{"compound": "ZnCdTe2", "space_group": "P3m1", "method": "DFT (r2SCAN)", "volume of the unit cell [Å³]": 127.3, "number of formula units Z": 1}
{"compound": "Cu2AgNi", "space_group": "P2/m", "method": "EAM (force field)", "unit cell volume (Z = 1) [Å³]": 53.36}
{"compound": "fluorite-type LuH2", "method": "DFT-PBE", "conventional cell volume [Å³]": 126.0, "number of formula units Z": 4}
{"compound": "γ-Nb4N3", "space_group": "I4/mmm", "method": "PET-OMat-S (machine-learned potential)", "cell volume V [Å³]": 170.9, "number of atoms in the cell": 14}
{"compound": "VTa3C2Si2", "space_group": "Pm", "method": "hybrid DFT (HSE06)", "unit-cell volume [Å³]": 104.8, "number of formula units Z": 1}
{"compound": "AuCs2AsF6", "space_group": "Fm-3m", "method": "DFT-PBE", "unit cell volume (Z = 4) [Å³]": 799.3}
{"compound": "CuTa3", "space_group": "Cmmm", "method": "DFT (r2SCAN)", "cell volume (Z = 2) [Å³]": 131.9}
{"compound": "InScLaN3", "space_group": "P2/m", "method": "DFT-PBEsol", "volume of the unit cell [Å³]": 168.5, "number of formula units Z": 2}
{"compound": "GaMg2Ge", "space_group": "Amm2", "method": "DFT (r2SCAN)", "unit cell volume (8 atoms) [Å³]": 157.5}
{"compound": "Co2Ge3O8", "space_group": "Pmn21", "method": "DFT (r2SCAN)", "unit cell volume [Å³]": 267.0, "number of formula units Z": 2}
{"compound": "Ge2N2O", "space_group": "Cmc21", "method": "DFT-PBE", "cell volume V (Z = 4) [Å³]": 285.7}
{"compound": "EuPt2Al2", "space_group": "P4/nmm", "method": "DFT (r2SCAN)", "volume of the conventional unit cell (10 atoms) [Å³]": 191.2, "volume per atom [Å³]": 19.12}